Calculated properties

Cs3FeO4 [No. 139] | DFT-r2SCAN | volume: 22.9 Å³ per atom